Simulation summary

Cd4Mg2SeSTe4 (Cm) by MACE-MPA-0 (machine-learned potential) => conventional cell volume 791.1 Å³, number of atoms in the cell 24, volume per atom 32.96 Å³
NiCuAl6 (P-6m2) by EAM (force field) => unit cell volume 133.2 Å³, number of formula units Z 1, volume per atom 16.66 Å³
Zr4PtCu (I422) by r2SCAN-L => unit cell volume (12 atoms) 237.3 Å³, volume per atom 19.77 Å³
In2CO3 (P63/mcm) by rSCAN => volume of the unit cell 189.2 Å³, number of atoms in the cell 12, volume per atom 15.76 Å³
C4H6O2Se2 (P-1) by r2SCAN+rVV10 => cell volume 314.6 Å³, number of formula units Z 2
Pb4SSe3 (Pmm2) by r2SCAN+rVV10 => conventional cell volume 227.3 Å³, number of atoms in the cell 8
4Hb-TaS2 (P63/mmc) by r2SCAN+D3(BJ) => unit cell volume (12 atoms) 230.2 Å³
GeSiC2 (R3m) by PBE => conventional cell volume (hexagonal axes) 141.7 Å³, number of atoms in the cell 12, volume per atom 11.81 Å³
Sc6CdB2Sb (P4/mmm) by PET-OMAD-S (machine-learned potential) => unit cell volume 195.5 Å³, number of formula units Z 1, volume per atom 19.55 Å³
SnGeSi6 (R3m) by HSE06 => cell volume V (hexagonal axes, 24 atoms) 528.2 Å³, volume per atom 22.01 Å³
L13 CuPt3 by r2SCAN => unit-cell volume 115.8 Å³, number of formula units Z 2, volume per atom 14.47 Å³
Zn2Ba3As4 (C2/m) by r2SCAN+rVV10 => unit cell volume 497.5 Å³, number of formula units Z 2, volume per atom 27.64 Å³
FeCu2I4 (I-42m) by LDA => cell volume V 383.5 Å³, number of formula units Z 2
MoCsSe2 (Immm) by r2SCAN => conventional cell volume 1146 Å³, number of atoms in the cell 32
Al2NiRu2 (I4mm) by HISS => conventional cell volume (10 atoms) 125.6 Å³, volume per atom 12.56 Å³
InGa3P2Sb2 (R3m) by r2SCAN => unit cell volume (hexagonal axes) 619.9 Å³, number of atoms in the cell 24, volume per atom 25.83 Å³